Computed values

ZnSe/HgZnSe (12.5% Hg) (substrate: ZnSe(110)) / HSE06 with spin–orbit coupling / conduction band offset Ec(Hg0.125Zn0.875Se) − Ec(ZnSe): -0.280 eV / valence band offset Ev(ZnSe) − Ev(Hg0.125Zn0.875Se): -0.193 eV / calculated bandgap of ZnSe: 2.323 eV / calculated bandgap of Hg0.125Zn0.875Se: 1.851 eV
3R-CaGe2 / G0W0 from r2SCAN / G0W0 electron lifetime at 2 eV: 6.6 fs / G0W0 electron inelastic mean free path at 2 eV: 3.8 nm / G0W0 electron inelastic mean free path at 5 eV: 0.9 nm / inelastic lifetime τ of 2 eV holes in the G0W0 approximation: 8.6 fs / hole IMFP at 2 eV (G0W0): 3.8 nm